| Crystal | Symmetry | Case | Theory | Result |
|---|---|---|---|---|
| Cd2OSe | I-42d | holes | HSE06 + SOC | maximum PF/τ at 300 K 8.2 ×10¹⁰ W/(m K² s); maximum PF/τ at 600 K 21 ×10¹⁰ W/(m K² s); maximum PF/τ at 900 K 31 ×10¹⁰ W/(m K² s) |
| Cs3Al2As3 | P21/m | - | r2SCAN+rVV10 | energy separation between the two highest valence bands 0.02 eV |
| Pt9AgSn2 | P4/mmm | - | r2SCAN | CIE 1976 lightness 85; a* value -2; CIE b* 7; chroma in the CIE L*a*b* colour space 7 |
| strontium calcium arsenide (Sr2Ca3As3) | P6_3/mcm | - | r2SCAN+rVV10 | Vzz(Sr) 1.57 ×10²¹ V/m²; EFG asymmetry parameter η at the Sr site 0.00; magnitude of the Sr quadrupole coupling constant 11.6 MHz; highest pure quadrupole resonance frequency of strontium 1.93 MHz; Vzz(Ca) -3.88 ×10²¹ V/m²; EFG asymmetry parameter η at the Ca site 0.73 |
| cesium chromium titanium fluoride (CsCrTiF6) | C2 | - | r2SCAN+U | per-atom electron population of the occupied F(2p) states 5.7; DOS-weighted average of E − E_VBM over occupied F 2p states -6.34 eV |
| AgAlSiS4 | I-4 | at 300 K | r2SCAN | third- to second-order force ratio F3/F2 in percent at classical thermal displacements 17; percent 4-phonon contribution to τ⁻¹ of heat-carrying phonons 16; coherence contribution to lattice thermal conductivity in percent 5 |
| vanadium nickel germanide (VNi6Ge) | P4/mmm | - | r2SCAN | μ0M 0.028 T; spin polarisation P(EF) 26 % |
| Fm-3m HfO2(110) on C2/m SrBi2O4(100) | - | - | r2SCAN+rVV10 | W_sep 0.994 J/m2; minimum interfacial distance 2.19 angstrom; interface dipole barrier 0.982 eV |